DFT results

According to r2SCAN meta-GGA, tantalum silicide (TaSi) (P2_13) has a states at Fermi level with spin-orbit coupling of 0.30 per eV per atom and a cohesive energy with spin-orbit coupling of 6.55 eV/atom.

At the r2SCAN meta-GGA level, AgAu2Bi2 intermetallic (P4/mbm) shows a states at Fermi level with spin-orbit coupling of 0.35 per eV per atom.

At the r2SCAN meta-GGA level, BaAuIn (P-6m2) shows a states at Fermi level with spin-orbit coupling of 0.61 per eV per atom.

According to r2SCAN meta-GGA, lanthanum platinum germanide (LaPt3Ge) (Cmcm) has a states at Fermi level with spin-orbit coupling of 0.45 per eV per atom.

At the r2SCAN meta-GGA level, cesium sodium osmium oxide (Cs2NaOs3O12) (R-3m) shows a states at Fermi level with spin-orbit coupling of 0.14 per eV per atom.

According to r2SCAN meta-GGA, TiAuAl intermetallic (P6_3/mmc) has a states at Fermi level with spin-orbit coupling of 0.58 per eV per atom.

At the r2SCAN meta-GGA level, HfPt2Ga2 (Pmmn) shows a states at Fermi level with spin-orbit coupling of 0.41 per eV per atom.

According to r2SCAN meta-GGA, HfFe2Pd8 (C2/m) has a states at Fermi level with spin-orbit coupling of 0.55 per eV per atom.

According to r2SCAN meta-GGA, TaNb5Ru2 intermetallic (I4/mmm) has a states at Fermi level with spin-orbit coupling of 0.47 per eV per atom and a cohesive energy with spin-orbit coupling of 6.67 eV/atom.

According to r2SCAN+rVV10, Sr4PdBi8 (Pmm2) has a states at Fermi level with spin-orbit coupling of 0.34 per eV per atom.

According to r2SCAN meta-GGA, BaCaAu2Sn2 (P-3m1) has a states at Fermi level with spin-orbit coupling of 0.31 per eV per atom.

According to r2SCAN meta-GGA, Co2NiIr intermetallic (I-4m2) has a states at Fermi level with spin-orbit coupling of 0.72 per eV per atom and a cohesive energy with spin-orbit coupling of 5.06 eV/atom.

According to r2SCAN meta-GGA, MgAu4 intermetallic (Imma) has a states at Fermi level with spin-orbit coupling of 0.29 per eV per atom.

At the r2SCAN meta-GGA level, yttrium copper tin silicide (Y3Cu4Sn2Si2) (Immm) shows a states at Fermi level with spin-orbit coupling of 0.21 per eV per atom.

According to r2SCAN meta-GGA, Pu(BH4)2 (R-3m) has a states at Fermi level with spin-orbit coupling of 0.12 per eV per atom.

According to r2SCAN+rVV10, potassium plutonium zirconium telluride (K2PuZrTe4) (P2/m) has a states at Fermi level with spin-orbit coupling of 0.52 per eV per atom.

At the r2SCAN meta-GGA level, WMoCr (I4mm) shows a states at Fermi level with spin-orbit coupling of 0.48 per eV per atom.

According to r2SCAN meta-GGA, ZrAl3-type Pd3Tl (I4/mmm) has a states at Fermi level with spin-orbit coupling of 0.20 per eV per atom.

According to r2SCAN+rVV10, niobium palladium telluride (NbPdTe2) (P2_1/c) has a states at Fermi level with spin-orbit coupling of 0.35 per eV per atom.

According to r2SCAN meta-GGA, lanthanum magnesium platinum silicide (La2MgPt3Si4) (P-4m2) has a states at Fermi level with spin-orbit coupling of 0.33 per eV per atom and a cohesive energy with spin-orbit coupling of 5.41 eV/atom.

According to r2SCAN+U+rVV10, manganese indium iodide (Mn3InI8) (R-3m) has a states at Fermi level with spin-orbit coupling of 0.23 per eV per atom.

According to r2SCAN+rVV10, Ag2CuSbSe4 (I-42m) has a states at Fermi level with spin-orbit coupling of 0.12 per eV per atom.

At the r2SCAN meta-GGA level, Chevrel-phase PuMo6Se8 shows a states at Fermi level with spin-orbit coupling of 0.53 per eV per atom.

At the r2SCAN+rVV10 level, Sb4Se3 (R-3m) shows a states at Fermi level with spin-orbit coupling of 0.019 per eV per atom.

According to r2SCAN meta-GGA, Hf4VZn3 intermetallic (P4/mmm) has a states at Fermi level with spin-orbit coupling of 0.31 per eV per atom and a cohesive energy with spin-orbit coupling of 4.35 eV/atom.

According to r2SCAN+rVV10, La6GeSb2Te3 (C2/m) has a states at Fermi level with spin-orbit coupling of 0.38 per eV per atom.

According to r2SCAN+rVV10, thallium uranium telluride (Tl5UTe4) (C2/m) has a states at Fermi level with spin-orbit coupling of 0.22 per eV per atom.

At the r2SCAN meta-GGA level, TaNb2W3Mo6 (Immm) shows a states at Fermi level with spin-orbit coupling of 0.47 per eV per atom.

At the r2SCAN meta-GGA level, hafnium nickel silicide (HfNi2Si2) (P4/nmm) shows a states at Fermi level with spin-orbit coupling of 0.36 per eV per atom and a cohesive energy with spin-orbit coupling of 5.66 eV/atom.

At the r2SCAN meta-GGA level, Sr3Pd2Sn3 intermetallic (C2/m) shows a states at Fermi level with spin-orbit coupling of 0.52 per eV per atom.

According to r2SCAN+rVV10, strontium calcium tin arsenide (SrCaSn2As2) (P4mm) has a states at Fermi level with spin-orbit coupling of 0.26 per eV per atom.

According to r2SCAN meta-GGA, Hf2Nb3Ga4 (P21/c) has a states at Fermi level with spin-orbit coupling of 0.54 per eV per atom.